Calculated properties

Q: What does r2SCAN+U give for BaV4O9 (P2/c)?
A: The m_h* along c is 2.2 m_0 and the hole effective mass along [010] is 2.6 m_0.

Q: What does r2SCAN meta-GGA give for Fe6 Ge6 Zn1 (P6/mmm)?
A: The N(E_F) is 0.35 per eV per atom.